DFT results

r²SCAN predicts that Hf₄AuC₂Sb (No. 187) has an ε″ (interband, 0.5 eV) of 71, an ε″ (interband, 0.75 eV) of 68, an ε″ (interband, 1 eV) of 34, an ε″ (interband, 1.25 eV) of 33, an ε″ (interband, 1.5 eV) of 22 and an ε″ (interband, 2 eV) of 17. r²SCAN+U gives ZrVO4 (I41/a) a theoretical density of 5.35 g/cm^3. r²SCAN + SOC predicts that mobile electrons in MoTeO₆ (No. 148) has a peak thermoelectric power factor per relaxation time at 300 K of 11 ×10¹⁰ W/(m K² s), a peak thermoelectric power factor per relaxation time at 600 K of 29 ×10¹⁰ W/(m K² s) and a peak thermoelectric power factor per relaxation time at 900 K of 49 ×10¹⁰ W/(m K² s). r²SCAN gives the (0001) surface of ScW4C5 (P63/mmc) an E_vac − EF of 3.13 eV. r²SCAN gives La2Co5B4 (Fmmm) a magnetic polarization J of 0.054 T and a spin polarization at the Fermi level of 42 %. MS-B86bl predicts that Ni3C (R-3c) has a N(E) within ~0.4 eV of EF of 0.613 states/eV per atom. r²SCAN gives AmOCl (P4/nmm) a Cl 3p PDOS per atom integrated over occupied states of 5.4 and a normalized first moment of the occupied Cl 3p projected density of states about EF of -3.95 eV. r²SCAN + SOC predicts that holes in bismuth orthoniobate (No. 15) has a peak thermoelectric power factor per relaxation time at 300 K of 18 ×10¹⁰ W/(m K² s), a peak thermoelectric power factor per relaxation time at 600 K of 38 ×10¹⁰ W/(m K² s) and a peak thermoelectric power factor per relaxation time at 900 K of 53 ×10¹⁰ W/(m K² s).